{"formula": "tetragonal Al4CaRhSi2", "sg": "P4/mmm", "xc": "DFT-r2SCAN", "ρλ along the worst axis [×10⁻¹⁶ Ω m²]": 52.2}
{"formula": "rhombohedral P2PaPu", "sg": "R-3m", "xc": "DFT-r2SCAN", "ρλ along the worst axis [×10⁻¹⁶ Ω m²]": 30.4, "spin polarisation of the current [%]": -86}
{"formula": "Nb5Pt4Au", "sg": "P4/mmm", "xc": "DFT-r2SCAN", "ρλ along the worst axis [×10⁻¹⁶ Ω m²]": 14.9}
{"formula": "Co6AlSi", "sg": "P4/mmm", "xc": "DFT-r2SCAN", "ρλ along the worst axis [×10⁻¹⁶ Ω m²]": 11.7, "spin polarisation of the current [%]": 90}
{"formula": "orthorhombic gold diantimonide (AuSb2)", "sg": "Pnnm", "xc": "r2SCAN+rVV10", "ρλ along the worst axis [×10⁻¹⁶ Ω m²]": 19.1}
{"formula": "tetragonal BaPdSi3", "sg": "I4mm", "xc": "DFT-r2SCAN", "ρλ along the worst axis [×10⁻¹⁶ Ω m²]": 24.5}
{"formula": "rhombohedral CaCuZn2", "sg": "R3m", "xc": "DFT-r2SCAN", "ρλ along the worst axis [×10⁻¹⁶ Ω m²]": 20.2}
{"formula": "hexagonal B2BaPt8Sr", "sg": "P6/mmm", "xc": "DFT-r2SCAN", "ρλ along the worst axis [×10⁻¹⁶ Ω m²]": 27.4}
{"formula": "orthorhombic O8Ru3Ti", "sg": "Immm", "xc": "DFT-r2SCAN", "ρλ along the worst axis [×10⁻¹⁶ Ω m²]": 63.9}
{"formula": "orthorhombic Se4SrZr2", "sg": "Cmcm", "xc": "r2SCAN+rVV10", "ρλ along the worst axis [×10⁻¹⁶ Ω m²]": 100}
{"formula": "trigonal KS8Ti6", "sg": "P-3", "xc": "DFT-r2SCAN", "ρλ along the worst axis [×10⁻¹⁶ Ω m²]": 39.7}
{"formula": "tetragonal Au3Ba2InSn4", "sg": "P-4m2", "xc": "DFT-r2SCAN", "ρλ along the worst axis [×10⁻¹⁶ Ω m²]": 49.4}
{"formula": "tetragonal PtTa5W4", "sg": "P4/mmm", "xc": "DFT-r2SCAN", "ρλ along the worst axis [×10⁻¹⁶ Ω m²]": 20.0}
{"formula": "Sr2Pt4InAs3", "sg": "P-4m2", "xc": "DFT-r2SCAN", "ρλ along the worst axis [×10⁻¹⁶ Ω m²]": 25.2}
{"formula": "rhombohedral In3Te", "sg": "R-3m", "xc": "r2SCAN+rVV10", "ρλ along the worst axis [×10⁻¹⁶ Ω m²]": 15.1}
{"formula": "Hf4SnTe5", "sg": "C2/m", "xc": "r2SCAN+rVV10", "ρλ along the worst axis [×10⁻¹⁶ Ω m²]": 63.1}
{"formula": "rhombohedral GaNiSc4Zn2", "sg": "R-3m", "xc": "DFT-r2SCAN", "ρλ along the worst axis [×10⁻¹⁶ Ω m²]": 15.7}
{"formula": "trigonal C3Hf8N3S2", "sg": "P-3m1", "xc": "DFT-r2SCAN", "ρλ along the worst axis [×10⁻¹⁶ Ω m²]": 38.9}
{"formula": "tetragonal AsLa2P3Pt4", "sg": "P-4m2", "xc": "DFT-r2SCAN", "ρλ along the worst axis [×10⁻¹⁶ Ω m²]": 56.9}
{"formula": "Ba3AgAl4", "sg": "Pmmn", "xc": "DFT-r2SCAN", "ρλ along the worst axis [×10⁻¹⁶ Ω m²]": 230}
{"formula": "PdAg3Au8", "sg": "P-1", "xc": "DFT-r2SCAN", "ρλ along the worst axis [×10⁻¹⁶ Ω m²]": 13.5}
{"formula": "MoPt2-type CrNi2", "sg": "Immm", "xc": "DFT-r2SCAN", "ρλ along the worst axis [×10⁻¹⁶ Ω m²]": 16.1}
{"formula": "tetragonal AlIr2V", "sg": "P4/mmm", "xc": "DFT-r2SCAN", "ρλ along the worst axis [×10⁻¹⁶ Ω m²]": 19.1}
{"formula": "rhombohedral Cs4PuS8U3", "sg": "R-3m", "xc": "r2SCAN+rVV10", "ρλ along the worst axis [×10⁻¹⁶ Ω m²]": 494, "spin polarisation of the current [%]": 100}
{"formula": "La4Zn3Sn", "sg": "R-3m", "xc": "DFT-r2SCAN", "ρλ along the worst axis [×10⁻¹⁶ Ω m²]": 25.9}
{"formula": "orthorhombic Fe4Ge4Sc3", "sg": "Immm", "xc": "DFT-r2SCAN", "ρλ along the worst axis [×10⁻¹⁶ Ω m²]": 35.1}
{"formula": "orthorhombic BaBiRhSb", "sg": "Cmcm", "xc": "r2SCAN+rVV10", "ρλ along the worst axis [×10⁻¹⁶ Ω m²]": 40.5}
{"formula": "orthorhombic Au2BaGa", "sg": "Pnma", "xc": "DFT-r2SCAN", "ρλ along the worst axis [×10⁻¹⁶ Ω m²]": 58.3}
{"formula": "Ag2NiRhO4", "sg": "P2/m", "xc": "r2SCAN+U", "ρλ along the worst axis [×10⁻¹⁶ Ω m²]": 42.4, "spin polarisation of the current [%]": 100}
{"formula": "orthorhombic Mn3Ru", "sg": "Cmcm", "xc": "DFT-r2SCAN", "ρλ along the worst axis [×10⁻¹⁶ Ω m²]": 15.6, "spin polarisation of the current [%]": -5}
{"formula": "monoclinic AsCa2Pd", "sg": "P21/m", "xc": "DFT-r2SCAN", "ρλ along the worst axis [×10⁻¹⁶ Ω m²]": 79.5}
{"formula": "hexagonal Ag6Ga4Mg", "sg": "P-6m2", "xc": "DFT-r2SCAN", "ρλ along the worst axis [×10⁻¹⁶ Ω m²]": 12.6}